compound & space group & theory & result \\
\hline
scheelite-type BaMoO4 & I41/a & DFT (r2SCAN) & unit cell volume 401.9 Å³; number of formula units Z 4 \\
TiVO$_4$ & Pmn2$_1$ & DFT (PBE) & unit cell volume 125.4 Å³; number of atoms in the cell 12 \\
Fe$_5$AlSi$_4$ & P4/mmm & MACE-MPA-0 (machine-learned potential) & unit cell volume (10 atoms) 104.4 Å³ \\
LiYS$_2$ & I4$_1$/amd & hybrid DFT (HSE06) & unit cell volume 326.2 Å³; number of atoms in the cell 16 \\
WNi$_2$Al & P6$_3$/mmc & WC & unit cell volume 102.3 Å³; number of atoms in the cell 8 \\
ordered Cd$_{0.25}$Zn$_{0.75}$Se$_{0.5}$Te$_{0.5}$ & R3m & WC & cell volume V (hexagonal axes) 649.2 Å³; number of atoms in the cell 24 \\
Lu$_3$As$_2$Se & P-3m1 & SevenNet-l3i5 (machine-learned potential) & conventional cell volume 139.1 Å³; number of atoms in the cell 6 \\
ordered MgSe$_{0.4}$Te$_{0.6}$ & R3m & DFT (PBEsol) & unit-cell volume (hexagonal axes) 910.1 Å³; number of atoms in the cell 30; volume per atom 30.34 Å³ \\
ordered MgTe$_{0.5}$S$_{0.5}$ & Cm & PET-OMat-S (machine-learned potential) & unit cell volume 676.7 Å³; number of atoms in the cell 24 \\
FeCu$_3$Co$_4$Mn$_4$Ni$_4$ & I4mm & DFT (PBE) & cell volume V (32 atoms) 369.9 Å³ \\
B11 TiCu & - & DFT (LDA) & unit cell volume (Z = 2) 53.38 Å³; volume per atom 13.35 Å³ \\
Rb$_2$FePd$_2$Se$_4$ & Fmmm & r2SCAN+rVV10 & cell volume 939.2 Å³; number of formula units Z 4; volume per atom 26.09 Å³ \\
Pr$_2$Ni$_5$B$_4$ & C2/m & DFT (r2SCAN) & conventional cell volume (Z = 2) 274.3 Å³ \\
orthorhombic gadolinium ferrite & - & r2SCAN+U & cell volume V 230.8 Å³; number of atoms in the cell 20 \\
CsCuZnHfS$_4$ & Ama2 & r2SCAN+rVV10 & volume of the unit cell (Z = 4) 833.3 Å³; volume per atom 26.04 Å³ \\
GeSi3O8 & P2/m & PET-OMAD-S (machine-learned potential) & cell volume 98.86 Å³; number of formula units Z 1; volume per atom 8.239 Å³ \\
hexagonal PtSn & - & hybrid DFT (HSE06) & conventional cell volume 80.71 Å³; number of atoms in the cell 4; volume per atom 20.18 Å³ \\
Ga3AlN4 & I-42m & GFN1-xTB (tight binding) & cell volume V 204.2 Å³; number of formula units Z 2; volume per atom 12.76 Å³ \\
Cs$_2$CaAt$_2$I$_2$ & I4/mmm & r2SCAN+rVV10 & unit cell volume (Z = 2) 713.7 Å³ \\
Li$_3$BO$_3$ & P2$_1$/c & HSEsol & unit cell volume (Z = 4) 235.8 Å³ \\
In$_2$MnTiTe$_4$ & I-42m & PET-OMat-S (machine-learned potential) & volume of the conventional unit cell (16 atoms) 507.2 Å³ \\
AlInSb$_2$ & P-4m2 & DFT (PBEsol) & unit cell volume 127.3 Å³; number of formula units Z 1 \\
RhPt$_5$ & C2/m & DFT (r2SCAN) & unit cell volume (Z = 2) 181.3 Å³; volume per atom 15.11 Å³ \\
SrPbZrTiO$_6$ & Pmm2 & DFT (PBE) & unit cell volume (10 atoms) 138.4 Å³; volume per atom 13.84 Å³ \\
wurtzite CdTe & - & Stillinger-Weber (force field) & unit cell volume (Z = 2) 137.7 Å³ \\
Ta2O4ICl & Amm2 & DFT (r2SCAN) & unit-cell volume 288.6 Å³; number of formula units Z 2 \\
NaLi$_5$(CO$_3$)$_3$ & Pm & hybrid DFT (HSE06) & volume of the conventional unit cell (Z = 1) 176.6 Å³ \\
SrSnO3 & Imma & revPBE+D3 & cell volume V 279.3 Å³; number of atoms in the cell 20 \\
LiCoF4 & P21/c & SevenNet-l3i5 (machine-learned potential) & unit-cell volume (Z = 2) 136.0 Å³ \\
Ag2GeTeS2 & Imm2 & DFT (r2SCAN) & unit cell volume (Z = 2) 303.2 Å³ \\
RaAgSeF & Cmme & hybrid DFT (HSE06) & unit-cell volume (Z = 4) 410.2 Å³; volume per atom 25.64 Å³ \\
IrVO$_4$ & Cmmm & DFT (r2SCAN) & cell volume V (Z = 2) 122.9 Å³; volume per atom 10.24 Å³ \\